## orthorhombic PdSn
LDA results
conventional cell volume: 149.5 Å³
number of formula units Z: 4
volume per atom: 18.68 Å³

## Y$_2$Si$_3$ (space group Imm2, no. 44)
LDA results
conventional cell volume: 201.4 Å³
number of formula units Z: 2

## Na$_2$LiSc$_3$N$_3$Cl$_3$ (space group Cm, no. 8)
PET-MAD-S 1.6 (machine-learned potential) results
unit cell volume: 371.6 Å³
number of formula units Z: 2

## GaAlNP (space group P$\bar{6}$m2, no. 187)
SevenNet-0 (machine-learned potential) results
volume of the unit cell: 59.26 Å³
number of formula units Z: 1
volume per atom: 14.82 Å³

## CoAsP (space group P21/c)
r²SCAN results
conventional cell volume: 169.4 Å³
number of formula units Z: 4

## Nb$_2$RuAu (space group I4/mmm, no. 139)
r²SCAN results
volume of the conventional unit cell: 130.6 Å³
number of atoms in the cell: 8

## Cu3Au-type Pd$_3$Sn
r²SCAN results
unit cell volume (Z = 1): 64.20 Å³

## WGe$_2$ (space group I4/mmm, no. 139)
PBE results
volume of the unit cell: 92.55 Å³
number of formula units Z: 2

## RbCl$_2$F (space group P4/mmm, no. 123)
LDA results
unit-cell volume: 97.41 Å³
number of atoms in the cell: 4
volume per atom: 24.35 Å³

## ordered Ag$_2$Si$_{0.75}$Ge$_{0.25}$S$_3$ (space group P1, no. 1)
PBEsol results
volume of the conventional unit cell: 496.1 Å³
number of atoms in the cell: 24

## Cr3S4-type FeTi$_2$S$_4$
r²SCAN results
unit cell volume: 236.9 Å³
number of formula units Z: 2

## ScZrAg$_4$Ga$_2$ (space group P$\bar{6}$m2, no. 187)
r²SCAN results
conventional cell volume (8 atoms): 150.0 Å³

## Rh$_4$Zn$_3$Si (space group R$\bar{3}$m, no. 166)
r²SCAN results
unit-cell volume (hexagonal axes): 312.2 Å³
number of atoms in the cell: 24

## Pd5Sn (space group R32)
r²SCAN results
unit cell volume (hexagonal axes, Z = 3): 281.4 Å³

## Ga3AlGeTe4 (space group P1)
r2SCANh results
unit cell volume (9 atoms): 264.1 Å³

## Cu$_7$AuIn (space group Imm2, no. 44)
PBEsol results
unit cell volume (Z = 2): 235.2 Å³

## Cs$_2$CuNbSe$_4$ (space group Fddd, no. 70)
B3LYP results
unit cell volume (Z = 8): 2425 Å³

## TaVSe$_5$ (space group I4mm, no. 107)
PBEsol results
cell volume (14 atoms): 507.9 Å³
volume per atom: 36.28 Å³

## ordered Mg$_{0.5}$Zn$_{0.5}$S$_{0.25}$Se$_{0.75}$ (space group R3m, no. 160)
r²SCAN results
unit-cell volume (hexagonal axes, 24 atoms): 564.6 Å³

## K$_2$Zn$_5$As$_4$ (space group Cmcm, no. 63)
r2SCAN+rVV10 results
volume of the unit cell (Z = 4): 928.8 Å³

## InGa$_2$P$_3$ (space group Cmc2$_1$, no. 36)
GFN1-xTB (tight binding) results
cell volume V (Z = 4): 561.7 Å³
volume per atom: 23.40 Å³

## CuAgIn$_4$Sb$_2$Se$_4$ (space group C222, no. 21)
PET-MAD-S 1.6 (machine-learned potential) results
volume of the conventional unit cell: 695.0 Å³
number of atoms in the cell: 24

## ZrS (space group P4/nmm, no. 129)
PBE results
unit-cell volume: 72.02 Å³
number of atoms in the cell: 4

## Na$_3$AuCo$_4$O$_8$ (space group Imm2, no. 44)
r²SCAN results
volume of the unit cell: 323.9 Å³
number of atoms in the cell: 32

## wurtzite AlN
r²SCAN results
volume of the conventional unit cell (Z = 2): 41.61 Å³

## In$_2$AlAsSb$_2$ (space group P3m1, no. 156)
PBE results
volume of the conventional unit cell: 193.4 Å³
number of formula units Z: 1

## Cs$_2$HfF$_6$ (space group P$\bar{3}$m1, no. 164)
MS2 results
unit cell volume: 178.0 Å³
number of atoms in the cell: 9

## RbLiS (space group P4/nmm, no. 129)
PBEsol results
cell volume: 136.9 Å³
number of formula units Z: 2

## Pd$_6$SiGe$_2$ (space group P$\bar{6}$, no. 174)
PBEsol results
conventional cell volume: 130.5 Å³
number of atoms in the cell: 9

## PbS (space group I4/mmm, no. 139)
rev-vdW-DF2 results
unit cell volume (Z = 2): 106.0 Å³

## molysite (FeCl$_3$) (space group R$\bar{3}$, no. 148)
r2SCAN+rVV10 results
remark: not the ground state
conventional cell volume (hexagonal axes, Z = 6): 550.3 Å³

## MgSn$_5$O$_6$ (space group Cm, no. 8)
MACE-MPA-0 (machine-learned potential) results
cell volume V (24 atoms): 449.7 Å³